First-principles data

ScTi3Sb4 (space group R-3m); r2SCAN+rVV10; E_f -0.6 eV per atom
SrLa2Cu6 (space group P6/mmm); hybrid DFT (HSE06) (remark: doubtful: it includes the strain energy of another functional's geometry); E_f -0.1 eV per atom
AuGeAs2 (space group I-42d); DFT (r2SCAN); E_f 0.0 eV per atom
Ca2Ti2SnO8 (space group C2/m); hybrid DFT (HSE06); E_f -2.9 eV per atom
ordered Ge0.75Si0.25 (space group P-3m1); PET-OMat-S (machine-learned potential); E_f 0.0 eV per atom
Sc3Ru3Sn2Si (space group P-62m); DFT (r2SCAN); E_f -0.8 eV per atom
LaRuIrAsSi (space group P4mm), 2/2 superlattice; hybrid DFT (HSE06) (remark: doubtful: it includes the strain energy of another functional's geometry); E_f -1.1 eV per atom
Rb2PbBr6 (space group Fm-3m); r2SCAN+rVV10; E_f -1.2 eV per atom
BaIrRhP2 (space group I-4m2); optB88-vdW; E_f -0.9 eV per atom
ScAgAuZn (space group F-43m); DFT (r2SCAN); E_f -0.5 eV per atom
NbW2S3Te3 (space group Cm); mBEEF (remark: doubtful: it includes the strain energy of another functional's geometry); E_f -0.5 eV per atom
ordered Cr3Sn0.5Ge0.5 (space group P-6m2), 1/1 superlattice; DFT (r2SCAN); E_f 0.4 eV per atom
Lu3Co11B4 (space group P6/mmm); DFT (r2SCAN); E_f -0.3 eV per atom
C12H12CuN12 (space group C2/c); r2SCAN+rVV10; E_f 0.1 eV per atom
strontium orthogermanate (space group P21/m); DFT (r2SCAN); E_f -2.7 eV per atom
Y2TiNi3Ge4 (space group P-4m2); DFT (r2SCAN); E_f -0.7 eV per atom
Ta2Ni3S8 (space group Pbam); DFT (r2SCAN); E_f -0.9 eV per atom
HfMn3 (space group P3m1), spin polarization neglected; DFT (r2SCAN); E_f 0.2 eV per atom
CaNbO3 (space group R-3c); hybrid DFT (HSE06) (remark: doubtful: it includes the strain energy of another functional's geometry); E_f -2.8 eV per atom
PtIrAl2 (space group I-4m2); DFT (r2SCAN); E_f -0.8 eV per atom
NbPd2 (space group I4/mmm); DFT (r2SCAN); E_f -0.4 eV per atom
ZrTiCo2Si2 (space group Imma); DFT (r2SCAN); E_f -0.7 eV per atom
SrZn2InGa (space group I4mm); DFT (r2SCAN); E_f -0.4 eV per atom
CrCo2Ir (space group Cmcm); DFT (r2SCAN); E_f 0.0 eV per atom